DFT results

| Formula | Space group | Functional | Result |
|---|---|---|---|
| triclinic WCeBa2O6 | P-1 | r2SCAN+U | electron mass (at 11° from [1−10]) 0.64 m_e; electron mass (at 11° from [110]) 0.71 m_e; electron mass (normal to the ab plane) 6.7 m_e |
| orthorhombic CuRb2As | Cmcm | r2SCAN+rVV10 | electron mass (along c) 0.30 m_e; electron mass (along b) 0.52 m_e; electron mass (along a) 0.53 m_e |
| monoclinic AlMnLiH6 | P21/c | DFT (r2SCAN) | electron mass (along b) 1.4 m_e; electron mass (along a) 2.5 m_e |
| monoclinic SrTl2P2O6 | C2/m | DFT (r2SCAN) | electron mass (at 5° from the normal to the bc plane) 0.39 m_e; electron mass (along b) 0.97 m_e; electron mass (at 5° from c) 1.6 m_e |
| YNbIr2Sb2 | Pmn21 | DFT (r2SCAN) | electron mass (along c) 0.51 m_e; electron mass (along a) 0.74 m_e; electron mass (along b) 1.5 m_e |
| monoclinic NpAg2Tl2Se4 | C2/m | r2SCAN+rVV10 | electron mass (along b) 2.9 m_e; electron mass (at 23° from [101]) 3.0 m_e; electron mass (at 15° from [10−1]) 6.0 m_e |
| monoclinic Pu2AgLiSe4 | P2/m | DFT (r2SCAN) | electron mass (along b) 6.2 m_e; electron mass (at 6° from the normal to the ab plane) 14 m_e; electron mass (at 6° from a) 35 m_e |
| monoclinic NbK2Br6 | P21/c | r2SCAN+rVV10 | electron mass (at 11° from the normal to the ab plane) 3.0 m_e; electron mass (along b) 4.4 m_e; electron mass (at 11° from a) 4.9 m_e |